Zr2RuIn (P4/mmm); vdW-DF2; wavenumber of the lowest-lying optical phonon at the Brillouin zone centre (negative if imaginary) 68.04 cm⁻¹
C₁₄H₁₆CoO₉ (P1̄); r²SCAN+rVV10 shifted to the HSE06 gap; long-wavelength refractive index 1.72; high-frequency dielectric constant ε∞ 2.95; n at 589 nm 1.75; long-wavelength refractive-index anisotropy 0.373; birefringence at 589 nm 0.410; Abbe value 33
Y₃Ag₂Zn₇ (R3̄m); r2SCAN; unscreened plasma frequency 4.55 eV; Fermi velocity vF (rms) 5.11 ×10⁵ m/s; product of electrical resistivity ρ and carrier mean free path λ 13.0 ×10⁻¹⁶ Ω m²; smallest intraband plasma frequency 3.99 eV; maximum plasma energy ħω_p 4.81 eV; product of bulk resistivity and mean free path (ρ0λ) along the optimal axis 11.9 ×10⁻¹⁶ Ω m²
BaCr₅Se₈ (C2/m); r2SCAN; stiffness coefficient c44 33.6 GPa; stiffness coefficient c55 33.6 GPa; stiffness coefficient c66 29.9 GPa; stiffness coefficient c15 2.3 GPa; stiffness coefficient c25 8.6 GPa; stiffness coefficient c35 12.1 GPa
Hf₆CuIn₂ (P6̄2m); r2SCAN; interband ε2 at 0.5 eV 42; interband ε2 at 0.75 eV 27; interband ε2 at 1 eV 19; interband ε2 at 1.25 eV 15; interband ε2 at 1.5 eV 18; interband ε2 at 2 eV 24
Ti₆VRh₅ (Immm); r2SCAN; color coordinate L* 80; CIELAB a* (+ red, − green) 2; color parameter b* 11; chroma in the CIE L*a*b* colour space 12
SrGeO₃/LaAlO₃ heterojunction, pseudomorphic on LaAlO₃(001); a dielectric-dependent hybrid + SOC (remark: this method failed a lab check: barrier for electrons); barrier height for electrons going from SrGeO₃ to LaAlO₃ 3.118 eV
NH4(HF)7F (P21/c); r²SCAN+rVV10; electron band mass 0.60 m_e
Tl₄Y₃UTe₈ (R3̄m); r²SCAN+rVV10 shifted to the HSE06 gap; long-wavelength refractive index 2.99; high-frequency dielectric constant ε∞ 8.92; n at 589 nm 3.19; long-wavelength refractive-index anisotropy 0.014; birefringence at 589 nm 0.151; E_onset (direct absorption, α = 1/μm) 1.09 eV
C₉H₄OF₄ (P1); r²SCAN+rVV10 shifted to the HSE06 gap; long-wavelength refractive index 1.76; high-frequency dielectric constant ε∞ 3.10; n at 589 nm 1.82; long-wavelength refractive-index anisotropy 0.583; birefringence at 589 nm 0.677; Abbe value 17
PrNHCl (P6₃mc); rev-vdW-DF2 (remark: 4f moments left out); total magnetic moment per atom 0.0 μB/atom
Na₂Sr₆Rh (Fm3̄m); r2SCAN; interband ε2 at 3 eV 3.2; interband ε2 at 5 eV 1.2
alpha-SrSiO₃ (C2/c), Li atom occupying a Sr lattice site (LiSr), 8f site at (0.09, 0.24, 0.5); r²SCAN with HSE06 band edges (remark: further charges may be stable); trap level Et − Ev (0/-) 1.91 eV; trap depth Ec − Et (0/-) 4.51 eV
RbHg₂InTe₄ (I222); r²SCAN + SOC; valence-band spin-splitting energy 8 meV; valence-band spin-splitting coefficient α 0.24 eV Å; spin-splitting energy ΔE (CB) 0.00 meV; coefficient α of the linear-in-k spin splitting in the conduction band 0.09 eV Å
Ca₂Cu₅Al₅ (Pmmm); r2SCAN; calculated VBM–CBM gap 0.0 eV
AmMg₃P₃ (P6₃/mmc); HSE06; calculated VBM–CBM gap 0.5 eV
MgGeP₂(110) [I4̄2d] covered by Rb₂O(111) [Fm3̄m]; r²SCAN+rVV10; work of separation (WoS) 0.389 J/m²; minimum interfacial distance 3.41 Å; interface dipole barrier -2.78 eV
C₉H₉NO₅S (P1̄); r²SCAN+rVV10; energy separation between the two highest valence bands 0.05 eV
CrRu2Pt6 (C2/m); LDA (remark: not the ground state); total magnetic moment per atom 0.1 μB/atom
CsCeCdSe₃ (Cmcm), temperature: 300 K; r²SCAN+rVV10; median vg of heat-carrying phonons along the κ_max direction 1.2 km/s; median relaxation time of heat-carrying phonons along the highest-κ direction 9.0 ps
Na5Co2S5 (I4mm); r2SCAN; fractional change in magnetic moment per fractional change in volume 0.50; bulk modulus of elasticity 31.7 GPa
wurtzite GaN, Ga–Mn defect pair (Gaᵢ–Mn_Ga); r2SCAN (remark: Mn_Ga–Ga_i(+1) has rearranged away from the named sites; Mn_Ga–Ga_i(0) has rearranged away from the named sites; at or just beyond a band edge in HSE06); trap level Et − Ev (+/0) 2.49 eV
Sc₃PTe (P2₁/m); r2SCAN; lattice constant a 6.405 Å; b lattice parameter 3.928 Å; lattice constant c 8.695 Å
KNa2PS4 (I-42m); r²SCAN+rVV10; energy separation between the two highest valence bands 0.00 eV